Computed values

## Ca2InS2I3 (C2/m)
r²SCAN+rVV10 results
unit cell volume (Z = 4): 1095 Å³

## HfWO4 (Pc)
r2SCAN results
volume of the conventional unit cell (12 atoms): 131.0 Å³

## TaW4CrN6 (P-6m2)
MACE-MPA-0 (machine-learned potential) results
conventional cell volume (12 atoms): 118.8 Å³
volume per atom: 9.904 Å³

## TlAgCd2Se4 (Pmn21)
r²SCAN+rVV10 results
cell volume (Z = 2): 457.3 Å³
volume per atom: 28.58 Å³

## TiPt3Au2 (Cmmm)
PET-OMAD-S (machine-learned potential) results
volume of the unit cell: 186.1 Å³
number of atoms in the cell: 12

## SrTa4O8 (Pmm2)
r2SCAN results
volume of the unit cell: 487.9 Å³
number of formula units Z: 3
volume per atom: 12.51 Å³

## Pd2Te3Se (C2/m)
r²SCAN+rVV10 results
unit-cell volume (24 atoms): 609.4 Å³
volume per atom: 25.39 Å³

## NiAs-type titanium(II) selenide
r2SCAN results
conventional cell volume (4 atoms): 72.24 Å³